First-principles data

Task: estimate the HSE06+BSE result for AuAlS2 (space group P42/m).
Answer: electron–hole binding energy of the lowest direct excitonic state 0.852 eV, lowest dipole-allowed exciton energy 4.234 eV and n_BSE(589 nm) 2.257

Q: What does r2SCAN give for the (110) surface of Ga3AlP4 (space group P-43m)?
A: The E_surf is 0.9 J/m2.

Task: estimate the r2SCAN+U result for Sr2NiTeO6 (space group P21/c).
Answer: 3d-projected electron count per Ni site in the occupied bands 8.2, band center ε_3d − E_VBM of occupied Ni states -2.59 eV, 5s-projected electron count per Te site in the occupied bands 0.7, band center ε_5s − E_VBM of occupied Te states -9.28 eV, 5p-projected electron count per Te site in the occupied bands 1.2 and band center ε_5p − E_VBM of occupied Te states -5.35 eV

Q: What does r2SCAN give for Hf3Pd2Zn3 (space group P-62m, No. 189)?
A: The orbital-resolved DOS at EF for Hf 5d (eV⁻¹ per Hf atom) is 1.17, the orbital-resolved DOS at EF for Pd 4d (eV⁻¹ per Pd atom) is 0.19 and the orbital-resolved DOS at EF for Zn 3d (eV⁻¹ per Zn atom) is 0.016.

Experiment gives AuIn (phase not stated) a formation enthalpy of -10.8 kcal/mol (298.15 K).
Task: estimate the r2SCAN result for AuIn (space group Pnma, No. 62).
Answer: ΔEf -0.3 eV/atom

Task: estimate the EAM (force field) result for Co3PdPtNi3 (space group Fmmm, No. 69).
Answer: compression modulus 189 GPa

Q: What does vdW-DF3-opt1 give for Co6Al5Ga3 (space group Pm) (Pm order with 75% unlike pairs)?
A: The electronic density of states near the Fermi level (within about 0.4 eV) is 0.698 states/eV per atom.

Task: estimate the r2SCAN with HSE06 band edges result for an aluminum atom occupying a tin lattice site (Al_{Sn}) in yavapaiite-type BaSn(PO4)2 (remark: further charges may be stable).
Answer: ε(−1/0) − Ev 1.78 eV and Ec − ε(−1/0) 4.16 eV

Task: estimate the HISS result for Ti6AlInN2 (space group Fm-3m, No. 225).
Answer: electronic density of states near the Fermi level (within about 0.4 eV) 0.726 states/eV per atom, frequency of the highest optical mode at Γ in the computed cell 623.3 cm^-1 and mixing energy relative to Ti3InN and Ti3AlN in the Pm-3m structure 8.427 meV per atom

Q: What does r2SCAN+U give for KMn(SO4)2 (space group C2/m, No. 12)?
A: The calculated Eg^dir is 1.53 eV.

Task: estimate the r2SCAN result for NiRh4CuIn2 (space group P4/mmm, No. 123).
Answer: optical absorption per unit volume of a small spherical particle in water between 400 and 700 nm 17 μm²/μm³ and optical absorption per unit volume of a small spherical particle in water between 700 and 1350 nm 4.6 μm²/μm³

Q: What does r2SCAN+rVV10 give for Sr2HgP2 (space group Cmc21)?
A: The hole eff. mass (a direction) is 0.19 m_e, the b-axis hole mass mh,b is 0.76 m_e and the c-axis hole effective mass is 1.3 m_e.

Q: What does r2SCAN+rVV10 with HSE06 band edges give for an aluminum atom occupying a tin lattice site (Al_{Sn}) in Li2SnSe3 (space group Cc, No. 9)?
A: The luminescence band width at room temperature for capture of an electron by the defect with charge 0 is 0.40 eV.

Q: What does r2SCAN give for ThScNi (space group Ima2)?
A: The calculated electronic band gap is 0.0 eV.

Task: estimate the r2SCAN with HSE06 band edges result for an aluminum atom occupying a zinc lattice site (Al_{Zn}) in ZnAu2F8 (space group P21/c, No. 14) (remark: further charges may be stable).
Answer: ε(0/+1) − Ev 2.68 eV and Ec − ε(0/+1) 1.23 eV

Q: What does r2SCAN shifted to the HSE06 gap give for Rb2HgB9Se9 (space group P-1, No. 2)?
A: The static refractive index n(0) is 2.12, the high-frequency dielectric constant ε∞ is 4.51, the refractive index n (λ = 589 nm) is 2.24, the birefringence Δn at long wavelengths is 0.179, the Δn(589 nm) is 0.229 and the Abbe number Vd is 12.

Task: estimate the r2SCAN with HSE06 band edges result for a gallium-on-silver antisite defect (Ga_{Ag}) in delafossite silver gallium oxide (space group R-3m, No. 166) (equilibrated with the crystal's decomposition phases) (remark: further charges may be stable).
Answer: formation energy with the Fermi level at midgap 3.50 eV

Task: estimate the TASK result for Al4PAsSb2 (space group P3m1, No. 156).
Answer: calculated electronic band gap 1.6 eV

Task: estimate the r2SCAN result for Y3HfN4 (space group Cmmm, No. 65).
Answer: shear modulus 147 GPa and E 353 GPa

Q: What does PBEsol give for matlockite-type BaFCl (space group P4/nmm, No. 129) (sheared by +1.2% between the [001] and [110] axes)?
A: The energy difference ΔE with respect to the unstrained lattice is 0.208 meV per atom and the τ_shear is 0.246 GPa.

Q: What does PET-OMat-S (machine-learned potential) give for Al3B2P5 (space group Imm2, No. 44)?
A: The lattice thermal conductivity at room temperature, averaged over x, y and z is 39.96 W/(m·K) and the isotopically pure lattice thermal conductivity κ_pure at room temperature, averaged over x, y and z is 40.30 W/(m·K).

Task: estimate the r2SCAN result for Ni8As2P (space group C2/m) (-0.8% biaxial strain in the (001) plane).
Answer: maximum distance from P to its first-shell neighbors 2.283 Å and strain along the (001) plane normal 0.991 %

Task: estimate the r2SCAN result for Sc8CSe3S3 (space group R-3m, No. 166).
Answer: N(EF) 0.53 per eV per atom

Q: What does r2SCAN+rVV10 and r2SCAN give for cadmium sulfide (CdS) (space group R3m, No. 160)?
A: The highest thickness-shear piezoelectric coupling K² is 6.2 %, the thin-film piezo coefficient e31f (max.) is 0.46 C/m² and the maximum piezoelectric energy-harvesting figure of merit (FOM) is 2.5 GPa.